DFT results

rhombohedral Mo5Nb2 (space group R-3m, no. 166) was studied in MS2, where its conventional cell volume (hexagonal axes, Z = 3) equals 338.8 Å³ and its volume per atom equals 16.13 Å³.

Within HSE06, orthorhombic Rh5Ta3 (space group Cmmm, no. 65) is found to have a conventional cell volume of 241.5 Å³, a number of atoms in the cell of 16 and a volume per atom of 15.10 Å³.

Within r2SCAN, Ca2Cu3AlGa4 (space group P-4m2) is found to have a conventional cell volume of 178.3 Å³, a number of atoms in the cell of 10 and a volume per atom of 17.83 Å³.

Within PET-OMat-S (machine-learned potential), tetragonal Bi2NiSc (space group P4/nmm, no. 129) is found to have a conventional cell volume of 180.4 Å³, a number of atoms in the cell of 8 and a volume per atom of 22.55 Å³.

Within r2SCAN, tetragonal Ni2PdPtSi2 (space group P4mm, no. 99) is found to have a conventional cell volume (6 atoms) of 75.55 Å³ and a volume per atom of 12.59 Å³.

Tl2Be3S4 (space group Ibam) was studied in r2SCAN+rVV10, where its conventional cell volume equals 684.4 Å³ and its number of atoms in the cell equals 36.

Within PBE, rocksalt CHf (space group Fm-3m, no. 225) is found to have a conventional cell volume of 100.3 Å³ and a number of formula units Z of 4.

Within PBEsol, orthorhombic AgCd2GaO4 (space group Aem2, no. 39) is found to have a conventional cell volume (Z = 4) of 474.1 Å³.

orthorhombic GaIn4N5 (space group Immm, no. 71) was studied in PBEsol, where its conventional cell volume (20 atoms) equals 239.2 Å³ and its volume per atom equals 11.96 Å³.

Within rev-vdW-DF2, hexagonal CdO2Si (space group P-6m2, no. 187) is found to have a conventional cell volume of 103.6 Å³ and a number of formula units Z of 2.

Within r2SCAN, orthorhombic BaNOY (space group Pca21, no. 29) is found to have a conventional cell volume (Z = 4) of 335.8 Å³ and a volume per atom of 20.99 Å³.

Within PBE, BaTh3CN3 (space group Pm-3m) is found to have a conventional cell volume of 152.0 Å³ and a number of atoms in the cell of 8.

Within r2SCAN+rVV10, orthorhombic O2Pb (space group Pnma, no. 62) is found to have a conventional cell volume of 157.6 Å³ and a number of atoms in the cell of 12.

rhombohedral Ga2O4Zn (space group R3m, no. 160) was studied in MACE-MPA-0 (machine-learned potential), where its conventional cell volume (hexagonal axes, Z = 3) equals 233.5 Å³.

Within PET-OMat-S (machine-learned potential), cubic Ga4Mg3Sc8Zn (space group Pm-3m, no. 221) is found to have a conventional cell volume (16 atoms) of 320.3 Å³.

Within r2SCAN, rhombohedral CsKO4PbTi (space group R3, no. 146) is found to have a conventional cell volume (hexagonal axes) of 530.4 Å³ and a number of atoms in the cell of 24.